Computed values

Within r²SCAN, hexagonal Hf2IrAl3 (No. 194) is found to have an EFG Vzz (Al) of -1.27 ×10²¹ V/m², an EFG asymmetry parameter η at the Al site of 0.19, an Al quadrupolar coupling constant CQ (absolute value) of 4.52 MHz and a frequency of the uppermost Al NQR line of 1.35 MHz.
RbTlSe (P3m1) was studied in r2SCAN+rVV10, where its EFG Vzz (Se) equals -4.82 ×10²¹ V/m² and its EFG asymmetry parameter η at the Se site equals 0.00.
Within r2SCAN+rVV10, monoclinic RbKIn2I4 (No. 10) is found to have an EFG Vzz (Rb) of -0.45 ×10²¹ V/m², an EFG asymmetry parameter η at the Rb site of 0.84, a Rb quadrupolar coupling constant CQ (absolute value) of 1.46 MHz, a frequency of the uppermost Rb NQR line of 0.809 MHz, an EFG Vzz (K) of -0.23 ×10²¹ V/m² and an EFG asymmetry parameter η at the K site of 0.58.
Within r²SCAN, tetragonal Mg2RhPd (No. 123) is found to have an EFG Vzz (Pd) of 3.38 ×10²¹ V/m², an EFG asymmetry parameter η at the Pd site of 0.00, a Pd quadrupolar coupling constant CQ (absolute value) of 53.9 MHz and a frequency of the uppermost Pd NQR line of 16.2 MHz.
Within r²SCAN, orthorhombic La3Al3Ge2 (No. 63) is found to have an EFG Vzz (Ge) of 5.63 ×10²¹ V/m², an EFG asymmetry parameter η at the Ge site of 0.83, a Ge quadrupolar coupling constant CQ (absolute value) of 26.7 MHz and a frequency of the uppermost Ge NQR line of 4.19 MHz.
Within r²SCAN, Mn(BH4)2 (I41/acd) is found to have an EFG Vzz (Mn) of 0.96 ×10²¹ V/m², an EFG asymmetry parameter η at the Mn site of 0.82, a Mn quadrupolar coupling constant CQ (absolute value) of 7.64 MHz, a frequency of the uppermost Mn NQR line of 2.08 MHz, an EFG Vzz (B) of 0.40 ×10²¹ V/m² and an EFG asymmetry parameter η at the B site of 0.01.
monoclinic Ba3ZnW2O9 (No. 5) was studied in r2SCAN+U, where its EFG Vzz (Zn) equals 0.77 ×10²¹ V/m², its EFG asymmetry parameter η at the Zn site equals 0.47, its Zn quadrupolar coupling constant CQ (absolute value) equals 2.28 MHz, its frequency of the uppermost Zn NQR line equals 0.656 MHz, its EFG Vzz (W) equals -7.39 ×10²¹ V/m² and its EFG asymmetry parameter η at the W site equals 0.51.
hexagonal BaSr2Ga2Al3 (No. 194) was studied in r²SCAN, where its EFG Vzz (Ba) equals -2.44 ×10²¹ V/m², its EFG asymmetry parameter η at the Ba site equals 0.00, its Ba quadrupolar coupling constant CQ (absolute value) equals 13.9 MHz, its frequency of the uppermost Ba NQR line equals 6.96 MHz, its EFG Vzz (Sr) equals 0.07 ×10²¹ V/m² and its EFG asymmetry parameter η at the Sr site equals 0.00.
tetragonal La2Cd2SbPO2 (No. 99) was studied in r²SCAN, where its EFG Vzz (Cd) equals -2.04 ×10²¹ V/m², its EFG asymmetry parameter η at the Cd site equals 0.83, its EFG Vzz (Sb) equals 14.8 ×10²¹ V/m², its EFG asymmetry parameter η at the Sb site equals 0.00, its Sb quadrupolar coupling constant CQ (absolute value) equals 194 MHz and its frequency of the uppermost Sb NQR line equals 58.1 MHz.
Within r2SCAN+rVV10, RbAgVTe3 (P21/m) is found to have an EFG Vzz (V) of 3.50 ×10²¹ V/m², an EFG asymmetry parameter η at the V site of 0.04, a V quadrupolar coupling constant CQ (absolute value) of 4.40 MHz and a frequency of the uppermost V NQR line of 0.943 MHz.
CsBiIn2Br6 (R3) was studied in r2SCAN+rVV10, where its EFG Vzz (Cs) equals 1.82 ×10²¹ V/m², its EFG asymmetry parameter η at the Cs site equals 0.00, its Cs quadrupolar coupling constant CQ (absolute value) equals 0.151 MHz, its frequency of the uppermost Cs NQR line equals 0.032 MHz, its EFG Vzz (Bi) equals -0.60 ×10²¹ V/m² and its EFG asymmetry parameter η at the Bi site equals 0.00.
trigonal MnAmSbO6 (No. 163) was studied in r2SCAN+U, where its EFG Vzz (Mn) equals 0.39 ×10²¹ V/m², its EFG asymmetry parameter η at the Mn site equals 0.46, its Mn quadrupolar coupling constant CQ (absolute value) equals 3.15 MHz, its frequency of the uppermost Mn NQR line equals 0.909 MHz, its EFG Vzz (Sb) equals 4.18 ×10²¹ V/m² and its EFG asymmetry parameter η at the Sb site equals 0.22.
Within r²SCAN, orthorhombic FeRhIr2 (No. 25) is found to have an EFG Vzz (Fe) of -1.12 ×10²¹ V/m² and an EFG Vzz (Rh) of -0.91 ×10²¹ V/m².
cubic FeIr3 (No. 221) was studied in r²SCAN, where its EFG Vzz (Fe) equals 0.75 ×10²¹ V/m² and its EFG asymmetry parameter η at the Fe site equals 0.00.
hexagonal MnNi3Ge2 (No. 194) was studied in r²SCAN, where its EFG Vzz (Mn) equals -1.61 ×10²¹ V/m², its EFG asymmetry parameter η at the Mn site equals 0.00, its Mn quadrupolar coupling constant CQ (absolute value) equals 12.8 MHz, its frequency of the uppermost Mn NQR line equals 3.84 MHz, its EFG Vzz (Ge) equals 10.7 ×10²¹ V/m² and its EFG asymmetry parameter η at the Ge site equals 0.00.
Within r²SCAN, orthorhombic Bi2O2(BO3) (No. 36) is found to have an EFG Vzz (Bi) of -19.0 ×10²¹ V/m², an EFG asymmetry parameter η at the Bi site of 0.74, a Bi quadrupolar coupling constant CQ (absolute value) of 194 MHz, a frequency of the uppermost Bi NQR line of 30.8 MHz, an EFG Vzz (B) of 3.15 ×10²¹ V/m² and an EFG asymmetry parameter η at the B site of 0.07.
monoclinic CaC8O4F4·4H2O (No. 11) was studied in r2SCAN+rVV10, where its EFG Vzz (Ca) equals 1.81 ×10²¹ V/m², its EFG asymmetry parameter η at the Ca site equals 0.63, its Ca quadrupolar coupling constant CQ (absolute value) equals 1.79 MHz and its frequency of the uppermost Ca NQR line equals 0.367 MHz.
orthorhombic Nd2TeO6 (No. 19) was studied in r²SCAN, where its EFG Vzz (Te) equals -3.69 ×10²¹ V/m² and its EFG asymmetry parameter η at the Te site equals 0.71.
Within r2SCAN+U, tetragonal RbTl2Ni2F7 (No. 139) is found to have an EFG Vzz (Ni) of -1.85 ×10²¹ V/m², an EFG asymmetry parameter η at the Ni site of 0.00, a Ni quadrupolar coupling constant CQ (absolute value) of 7.25 MHz and a frequency of the uppermost Ni NQR line of 3.62 MHz.
tetragonal Bi2ZnTiO6 (No. 107) was studied in r²SCAN, where its EFG Vzz (Bi) equals -20.3 ×10²¹ V/m², its EFG asymmetry parameter η at the Bi site equals 0.68, its Bi quadrupolar coupling constant CQ (absolute value) equals 207 MHz, its frequency of the uppermost Bi NQR line equals 33.2 MHz, its EFG Vzz (Zn) equals -5.86 ×10²¹ V/m² and its EFG asymmetry parameter η at the Zn site equals 0.00.
Within r2SCAN+rVV10, rhombohedral ScSiSe3 (No. 148) is found to have an EFG Vzz (Sc) of -0.96 ×10²¹ V/m², an EFG asymmetry parameter η at the Sc site of 0.00, a Sc quadrupolar coupling constant CQ (absolute value) of 5.08 MHz, a frequency of the uppermost Sc NQR line of 1.09 MHz, an EFG Vzz (Si) of -3.61 ×10²¹ V/m² and an EFG asymmetry parameter η at the Si site of 0.00.
hexagonal MoCrIr6 (No. 187) was studied in r²SCAN, where its EFG Vzz (Mo) equals -2.41 ×10²¹ V/m², its EFG asymmetry parameter η at the Mo site equals 0.00, its Mo quadrupolar coupling constant CQ (absolute value) equals 1.28 MHz, its frequency of the uppermost Mo NQR line equals 0.384 MHz, its EFG Vzz (Cr) equals -0.37 ×10²¹ V/m² and its EFG asymmetry parameter η at the Cr site equals 0.00.
monoclinic Mg2Sb (No. 12) was studied in r²SCAN, where its EFG Vzz (Sb) equals -4.17 ×10²¹ V/m², its EFG asymmetry parameter η at the Sb site equals 0.79, its Sb quadrupolar coupling constant CQ (absolute value) equals 54.7 MHz and its frequency of the uppermost Sb NQR line equals 15.0 MHz.
Within r²SCAN, tetragonal Gd2MgO2Se2 (No. 137) is found to have an EFG Vzz (Se) of -6.49 ×10²¹ V/m² and an EFG asymmetry parameter η at the Se site of 0.82.